Pb₇SSe₃Te₃ (#8) | DFT-PBEsol | unit cell volume (28 atoms) 845.2 Å³
Ca₂HfZrO₆ (#12) | DFT-r2SCAN | unit cell volume 250.7 Å³ | number of formula units Z 2